{"formula": "tetragonal HfO2(101)/TlBiS2(0001)", "xc": "r2SCAN+rVV10", "work of separation W_sep [J m-2]": 0.26, "minimum interfacial distance [Å]": 2.80, "interfacial dipole energy [eV]": 0.38}
{"formula": "Fm-3m Co2MnGa(110) on Cmcm ScGe(010)", "xc": "r2SCAN+rVV10", "work of separation W_sep [J m-2]": 2.54, "minimum interfacial distance [Å]": 2.39, "contact potential across the interface [eV]": 1.94}
{"formula": "Mg3Sb2(10-11)/CaMg2Bi2(0001)", "xc": "r2SCAN+rVV10", "work of separation W_sep [J m-2]": 0.95, "minimum interfacial distance [Å]": 2.85, "interfacial dipole energy [eV]": 0.15}
{"formula": "ScSe(100)/Pd7Se2(001)", "xc": "r2SCAN+rVV10", "work of separation W_sep [J m-2]": 2.31, "minimum interfacial distance [Å]": 2.46, "contact potential across the interface [eV]": -1.95}
{"formula": "RuO2(100)/Ag2SeO4(111)", "xc": "r2SCAN+rVV10", "remark": "this method failed a lab check: work of separation", "work of separation W_sep [J m-2]": 0.59}
{"formula": "Bi(0001) on MgO(001) (rock salt structure)", "xc": "r2SCAN+rVV10", "remark": "this method failed a lab check: a work of adhesion's change between two substrates", "work of separation W_sep [J m-2]": 0.330, "work of adhesion (lesser of the work of separation and twice the metal surface energy) [J m-2]": 0.329, "contact angle (CA) [°]": 86.8, "observed": "Bi on MgO: work of adhesion 0.088 J/m² (single crystal, (100) face, 873 K, liquid metal, from contact angle)"}
{"formula": "Zn(0001)/Ag(111)", "xc": "r2SCAN+rVV10", "work of separation W_sep [J m-2]": 1.73, "minimum interfacial distance [Å]": 2.69, "contact potential across the interface [eV]": -0.266}
{"formula": "Ag2SiS3(001)/CaBr2(010)", "xc": "r2SCAN+rVV10", "work of separation W_sep [J m-2]": 0.20, "minimum interfacial distance [Å]": 2.81, "interfacial dipole energy [eV]": 0.00}
{"formula": "P-6m2 TaN(10-10) on Pnma CsPbBr3(010)", "xc": "r2SCAN+rVV10", "remark": "this method failed a lab check: work of separation", "work of separation W_sep [J m-2]": 0.45}
{"formula": "Fm-3m LiF(100) on R-3m Ba2NF(10-14)", "xc": "r2SCAN+rVV10", "work of separation W_sep [J m-2]": 0.466, "minimum interfacial distance [Å]": 2.17, "interfacial dipole energy [eV]": 0.798}
{"formula": "CuAu3(111)/GaAsO4(0001)", "xc": "r2SCAN+rVV10", "remark": "this method failed a lab check: work of separation", "work of separation W_sep [J m-2]": 1.09}
{"formula": "Al(100)/CaSc2O4(100)", "xc": "r2SCAN+rVV10", "remark": "this method failed a lab check: work of separation", "work of separation W_sep [J m-2]": 0.900}
{"formula": "ScN(001) (rock salt structure)–Cu(001) interface", "xc": "r2SCAN+rVV10", "remark": "this method failed its lab check", "work of separation W_sep [J m-2]": 1.58, "work of adhesion (lesser of the work of separation and twice the metal surface energy) [J m-2]": 1.58, "contact angle (CA) [°]": 103}
{"formula": "KMgF3(100)/HfSiO4(100)", "xc": "r2SCAN+rVV10", "work of separation W_sep [J m-2]": 1.08, "minimum interfacial distance [Å]": 1.94, "interfacial dipole energy [eV]": -1.44}
{"formula": "Sr-ended SrZrO3(101) (orthorhombic perovskite structure)–Ni(111) interface", "xc": "r2SCAN+rVV10", "remark": "this method failed a lab check: a work of adhesion's change between two substrates", "work of separation W_sep [J m-2]": 1.37, "work of adhesion (lesser of the work of separation and twice the metal surface energy) [J m-2]": 1.37, "contact angle (CA) [°]": 116}
{"formula": "NaBr(100)/Cu2ZnGeTe4(001)", "xc": "r2SCAN+rVV10", "work of separation W_sep [J m-2]": 0.338, "minimum interfacial distance [Å]": 2.68, "interfacial dipole energy [eV]": -0.808}
{"formula": "Pnnm CrB4(101) on Cmcm Pd3Te2(010)", "xc": "r2SCAN+rVV10", "work of separation W_sep [J m-2]": 2.47, "minimum interfacial distance [Å]": 2.16, "contact potential across the interface [eV]": 0.43}
{"formula": "BaZnO2(0001)/Cu2O(111)", "xc": "r2SCAN+rVV10", "work of separation W_sep [J m-2]": 1.66, "minimum interfacial distance [Å]": 1.83, "interfacial dipole energy [eV]": -0.989}
{"formula": "PdTe(10-10)/WSe2(0001)", "xc": "r2SCAN+rVV10", "remark": "this method failed a lab check: work of separation", "work of separation W_sep [J m-2]": 0.31}
{"formula": "V3B4(001)/TiGe2(111)", "xc": "r2SCAN+rVV10", "work of separation W_sep [J m-2]": 3.65, "minimum interfacial distance [Å]": 2.19, "contact potential across the interface [eV]": -0.44}
{"formula": "Hf-ended SrHfO3(101) (orthorhombic perovskite structure)–Ba(110) interface", "xc": "r2SCAN+rVV10", "remark": "this method failed a lab check: a work of adhesion's change between two substrates", "work of separation W_sep [J m-2]": 1.56, "work of adhesion (lesser of the work of separation and twice the metal surface energy) [J m-2]": 0.80, "contact angle (CA) [°]": 0}
{"formula": "SrRuO3(010)/Co2FeAl(100)", "xc": "r2SCAN+rVV10", "work of separation W_sep [J m-2]": 4.47, "minimum interfacial distance [Å]": 1.79, "contact potential across the interface [eV]": 0.89}
{"formula": "Ti2O(01-11)/CaTiO3(001)", "xc": "r2SCAN+rVV10", "remark": "this method failed a lab check: work of separation", "work of separation W_sep [J m-2]": 1.99}
{"formula": "CaGeN2(110)/BiF3(101)", "xc": "r2SCAN+rVV10", "work of separation W_sep [J m-2]": 1.56, "minimum interfacial distance [Å]": 1.95, "interfacial dipole energy [eV]": -1.10}
{"formula": "OsAs2(101)/PrOCl(001)", "xc": "r2SCAN+rVV10", "work of separation W_sep [J m-2]": 0.32, "minimum interfacial distance [Å]": 2.65, "interfacial dipole energy [eV]": 0.54}
{"formula": "CeO2(110)/CuGaSe2(110)", "xc": "r2SCAN+rVV10", "work of separation W_sep [J m-2]": 1.33, "minimum interfacial distance [Å]": 1.85, "interfacial dipole energy [eV]": -1.69}
{"formula": "AlAs(100)/BiSe2(100)", "xc": "r2SCAN+rVV10", "work of separation W_sep [J m-2]": 1.57, "minimum interfacial distance [Å]": 2.42}
{"formula": "hexagonal MoS2(0001)/ZnPtF6(01-12)", "xc": "r2SCAN+rVV10", "work of separation W_sep [J m-2]": 0.220, "minimum interfacial distance [Å]": 2.85, "interfacial dipole energy [eV]": -0.922}
{"formula": "BaI2(100)/Si(100)", "xc": "r2SCAN+rVV10", "work of separation W_sep [J m-2]": 0.749, "minimum interfacial distance [Å]": 2.68, "interfacial dipole energy [eV]": -0.525}
{"formula": "Ba2OTe(001)/AlInP2(001) [zincblende (100)]", "xc": "r2SCAN+rVV10", "work of separation W_sep [J m-2]": 0.55, "minimum interfacial distance [Å]": 2.87, "interfacial dipole energy [eV]": -1.30}
{"formula": "Ta2Se(001)/BaGeO3(001)", "xc": "r2SCAN+rVV10", "remark": "this method failed a lab check: work of separation", "work of separation W_sep [J m-2]": 0.37}
{"formula": "BaPd(010)/SrCaGe(001)", "xc": "r2SCAN+rVV10", "remark": "this method failed a lab check: work of separation", "work of separation W_sep [J m-2]": 0.74}